Simulation summary

Calculations on monoclinic CsRb3Ag2Sb2 (Pm, No. 6) with r2SCAN+rVV10 yield a bulk elastic modulus of 18 GPa.
With r²SCAN, we obtain for monoclinic Cu2Ta4O11 (C2/c, No. 15) a bulk elastic modulus of 195 GPa.
Calculations on tetragonal Sc4CoRh3 (P4/mmm, No. 123) with r²SCAN yield a bulk elastic modulus of 135 GPa.
Calculations on tetragonal Zr5Ru4Ir (P4/mmm, No. 123) with r²SCAN yield a bulk elastic modulus of 195 GPa.
Calculations on tetragonal CaNiGe2Si (I4mm, No. 107) with r²SCAN yield a bulk elastic modulus of 93 GPa.
Calculations on Ti2RuRh9 (P4/mmm) with r²SCAN yield a bulk elastic modulus of 266 GPa.
Calculations on cubic Sc3HgC (Pm-3m, No. 221) with r²SCAN yield a bulk elastic modulus of 107 GPa.
With r2SCAN+rVV10, we obtain for monoclinic As2SeS2 (P21/c, No. 14) a bulk elastic modulus of 20 GPa.
Calculations on monoclinic KCu3As2 (C2/m, No. 12) with r2SCAN+rVV10 yield a bulk elastic modulus of 53 GPa.
Calculations on orthorhombic LaNi4Ga (Cmmm, No. 65) with r²SCAN yield a bulk elastic modulus of 139 GPa.
With r²SCAN, we obtain for orthorhombic zinc carbonate (Pnma, No. 62) a bulk elastic modulus of 129 GPa. In the lab, ZnCO3 (R-3c) shows a bulk modulus of 124 GPa.
With GGA-PBEsol, we obtain for cubic magnesium hexafluorosilicate (Fm-3m, No. 225) a bulk elastic modulus of 92 GPa.
With r²SCAN, we obtain for monoclinic Ba2Ca3Ag2 (C2/m, No. 12) a bulk elastic modulus of 19 GPa.
With HSE, we obtain for α-cesium lead chloride a bulk elastic modulus of 23 GPa. In the lab, it shows a bulk modulus of 20.5 GPa (cubic perovskite, single crystal, 323 K, adiabatic, Hill average from single-crystal elastic constants, ultrasonic pulse).
With r2SCAN+U, we obtain for tetragonal ZnMn3Al8O16 (P-4m2, No. 115) a bulk elastic modulus of 203 GPa.
Calculations on Sn3TeSe3 (P21/m) with r2SCAN+rVV10 yield a bulk elastic modulus of 32 GPa.